Computed values

Formula	Symmetry	Theory	Result
InMo3Te3	P63/m	r²SCAN+rVV10	density of states at the Fermi level with spin-orbit coupling 0.06 per eV per atom
BaSr5Pt3	P2/m	r²SCAN	density of states at the Fermi level with spin-orbit coupling 0.29 per eV per atom
Ca2Au5Ga4	Fmmm	r²SCAN	density of states at the Fermi level with spin-orbit coupling 0.34 per eV per atom
Nb2Au	Fmmm	r²SCAN	density of states at the Fermi level with spin-orbit coupling 0.64 per eV per atom
AgNi2IrO6	R3	r²SCAN+U	density of states at the Fermi level with spin-orbit coupling 0.42 per eV per atom
La6PtBi2	P-62m	r²SCAN+rVV10	density of states at the Fermi level with spin-orbit coupling 0.74 per eV per atom
Au4Ga2Sn	Cmmm	r²SCAN	density of states at the Fermi level with spin-orbit coupling 0.36 per eV per atom
LaPd2Sb	R-3m	r²SCAN	density of states at the Fermi level with spin-orbit coupling 0.35 per eV per atom
Pd3Ag2Sn	Cmmm	r²SCAN	density of states at the Fermi level with spin-orbit coupling 0.25 per eV per atom
TiMoAuAl	Pmmm	r²SCAN	density of states at the Fermi level with spin-orbit coupling 0.56 per eV per atom
Ag3Po2Cl2	C2/m	r²SCAN+rVV10	density of states at the Fermi level with spin-orbit coupling 0.32 per eV per atom
Hf4AgSi4	C2/m	r²SCAN	density of states at the Fermi level with spin-orbit coupling 0.34 per eV per atom
Mg3IrGa3Ge2	P-62m	r²SCAN	density of states at the Fermi level with spin-orbit coupling 0.39 per eV per atom
Zr3Ir2PtZn3	P-62m	r²SCAN	density of states at the Fermi level with spin-orbit coupling 0.64 per eV per atom; cohesive energy including spin-orbit coupling 5.14 eV atom⁻¹
Ba6Pd2TlBr3	C2/m	r²SCAN+rVV10	density of states at the Fermi level with spin-orbit coupling 0.52 per eV per atom
Y2Ni2Pt5Al	P4/mbm	r²SCAN	density of states at the Fermi level with spin-orbit coupling 0.62 per eV per atom; cohesive energy including spin-orbit coupling 5.56 eV atom⁻¹
Sc3Pt2Ag3	P-62m	r²SCAN	density of states at the Fermi level with spin-orbit coupling 0.72 per eV per atom
TiTaCu2Ge4	P4mm	r²SCAN	density of states at the Fermi level with spin-orbit coupling 0.18 per eV per atom
Na2AcPaSe4	P2/m	r²SCAN+rVV10	density of states at the Fermi level with spin-orbit coupling 0.42 per eV per atom
Zr2TaC3	Pnma	r²SCAN	density of states at the Fermi level with spin-orbit coupling 0.23 per eV per atom; cohesive energy including spin-orbit coupling 7.84 eV atom⁻¹
Mg3Hf2Ni2	Cmmm	r²SCAN	density of states at the Fermi level with spin-orbit coupling 0.41 per eV per atom; cohesive energy including spin-orbit coupling 4.02 eV atom⁻¹
Sc4Co3Sb4	Pm	r²SCAN	density of states at the Fermi level with spin-orbit coupling 0.31 per eV per atom
AuSn4	I41/a	r²SCAN	density of states at the Fermi level with spin-orbit coupling 0.46 per eV per atom
Sc5Re2C7	Cmmm	r²SCAN	density of states at the Fermi level with spin-orbit coupling 0.18 per eV per atom